Computed values

formula  symmetry  theory  result
SnPbCd2Zn4Te8  Pm  DFT (PBE)  conventional cell volume (Z = 1) 541.7 Å³; volume per atom 33.86 Å³
GaIn₃S₄Te₂  #8  DFT (r2SCAN)  unit cell volume (20 atoms) 593.1 Å³
rock-salt tantalum carbide  #225  DFT (PBEsol)  cell volume V 87.73 Å³; number of atoms in the cell 8
Co₅MnNi₂  #139  DFT (PBEsol)  unit cell volume 168.3 Å³; number of formula units Z 2
long-period superstructure ε-Cu₃Sn  -  AM05  volume of the unit cell (80 atoms) 1102 Å³
MgN₅Ti₄  #71  r2SCAN+rVV10  unit cell volume (20 atoms) 189.4 Å³
silver zinc tin sulfide  #40  DFT (PBEsol)  cell volume (32 atoms) 715.0 Å³
BeCd₄STe₄  #44  N12  unit cell volume (Z = 2) 592.3 Å³